Calculated properties

Formula	Space group	Functional	Result
Cs2CrH4F10	P21/c	r2SCAN+U	mean Bader charge on cesium atoms 0.96 e; mean Bader charge on chromium atoms 2.33 e; mean Bader charge on hydrogen atoms 0.75 e; mean Bader charge on fluorine atoms -0.72 e
MgO	Pm-3m	r2SCAN	mean Bader charge on magnesium atoms 1.73 e; mean Bader charge on oxygen atoms -1.73 e
Mn2ZnN	Cmcm, No. 63	r2SCAN	mean Bader charge on manganese atoms 0.93 e; mean Bader charge on zinc atoms -0.29 e; mean Bader charge on nitrogen atoms -1.57 e
RbK4CuO2Se	P4/mmm, No. 123	r2SCAN+rVV10	mean Bader charge on rubidium atoms 0.78 e; mean Bader charge on potassium atoms 0.79 e; mean Bader charge on copper atoms 0.28 e; mean Bader charge on oxygen atoms -1.34 e; mean Bader charge on selenium atoms -1.53 e
Ag2BeSiSe4	I-4	r2SCAN	mean Bader charge on silver atoms 0.36 e; mean Bader charge on beryllium atoms 1.64 e; mean Bader charge on silicon atoms 2.19 e; mean Bader charge on selenium atoms -1.14 e
Cs2ReI4Cl2	C2/m	r2SCAN+rVV10	mean Bader charge on cesium atoms 0.83 e; mean Bader charge on rhenium atoms 1.31 e; mean Bader charge on iodine atoms -0.44 e; mean Bader charge on chlorine atoms -0.61 e
ZnCl2·3H2O	P-1, No. 2	r2SCAN+rVV10	mean Bader charge on zinc atoms 1.32 e; mean Bader charge on oxygen atoms -1.22 e; mean Bader charge on hydrogen atoms 0.62 e; mean Bader charge on chlorine atoms -0.68 e
Mg3Co4Si4	I-43m, No. 217	r2SCAN	mean Bader charge on magnesium atoms 1.62 e; mean Bader charge on cobalt atoms -1.13 e; mean Bader charge on silicon atoms -0.09 e
Ba4CaMg5	P4/mmm, No. 123	r2SCAN	mean Bader charge on barium atoms 0.90 e; mean Bader charge on calcium atoms 1.19 e; mean Bader charge on magnesium atoms -0.95 e
V3GaC2	P63/mmc	r2SCAN	mean Bader charge on vanadium atoms 1.33 e; mean Bader charge on gallium atoms -0.59 e; mean Bader charge on carbon atoms -1.70 e
garnet-type Co3Al2Si3O12	-	r2SCAN+U	mean Bader charge on cobalt atoms 1.46 e; mean Bader charge on aluminum atoms 2.61 e; mean Bader charge on silicon atoms 3.31 e; mean Bader charge on oxygen atoms -1.63 e
In3Se2S2	C2/m	r2SCAN+rVV10	mean Bader charge on indium atoms 1.20 e; mean Bader charge on selenium atoms -0.83 e; mean Bader charge on sulfur atoms -0.97 e
Ni2Cu3Al	Cmmm, No. 65	r2SCAN	mean Bader charge on nickel atoms -0.48 e; mean Bader charge on copper atoms -0.30 e; mean Bader charge on aluminum atoms 1.88 e
Sr2CaPd3As4	P-4m2, No. 115	r2SCAN	mean Bader charge on strontium atoms 1.44 e; mean Bader charge on calcium atoms 1.35 e; mean Bader charge on palladium atoms -0.48 e; mean Bader charge on arsenic atoms -0.70 e
Y6Rh2Ge	Immm, No. 71	r2SCAN	mean Bader charge on yttrium atoms 1.18 e; mean Bader charge on rhodium atoms -2.39 e; mean Bader charge on germanium atoms -2.28 e
TiV5Mo4	P4/mmm, No. 123	r2SCAN	mean Bader charge on titanium atoms 0.76 e; mean Bader charge on vanadium atoms 0.42 e; mean Bader charge on molybdenum atoms -0.72 e
CsAu3Ga2	Pnma, No. 62	r2SCAN	mean Bader charge on cesium atoms 0.74 e; mean Bader charge on gold atoms -0.63 e; mean Bader charge on gallium atoms 0.57 e
Ca(OH)F	Pmn21, No. 31	r2SCAN	mean Bader charge on calcium atoms 1.65 e; mean Bader charge on oxygen atoms -1.37 e; mean Bader charge on hydrogen atoms 0.58 e; mean Bader charge on fluorine atoms -0.85 e
Cs3Rb4NaI8	R-3m, No. 166	r2SCAN+rVV10	mean Bader charge on cesium atoms 0.80 e; mean Bader charge on rubidium atoms 0.83 e; mean Bader charge on sodium atoms 0.90 e; mean Bader charge on iodine atoms -0.83 e
Sr2CuO2I	R-3m, No. 166	r2SCAN	mean Bader charge on strontium atoms 1.57 e; mean Bader charge on copper atoms 0.40 e; mean Bader charge on oxygen atoms -1.37 e; mean Bader charge on iodine atoms -0.79 e
KAgZnCl4	P21/m, No. 11	r2SCAN+rVV10	mean Bader charge on potassium atoms 0.87 e; mean Bader charge on silver atoms 0.62 e; mean Bader charge on zinc atoms 1.16 e; mean Bader charge on chlorine atoms -0.66 e
C13H20Br2N4Ni	P-1, No. 2	r2SCAN+rVV10	mean Bader charge on nitrogen atoms -0.85 e; mean Bader charge on hydrogen atoms 0.06 e; mean Bader charge on nickel atoms 1.07 e; mean Bader charge on carbon atoms 0.19 e; mean Bader charge on bromine atoms -0.62 e
TlInSnBr6	P312, No. 149	r2SCAN+rVV10	mean Bader charge on thallium atoms 0.73 e; mean Bader charge on indium atoms 1.54 e; mean Bader charge on tin atoms 1.20 e; mean Bader charge on bromine atoms -0.58 e
BaY4Au5	P4/mmm, No. 123	r2SCAN	mean Bader charge on barium atoms 1.15 e; mean Bader charge on yttrium atoms 1.74 e; mean Bader charge on gold atoms -1.62 e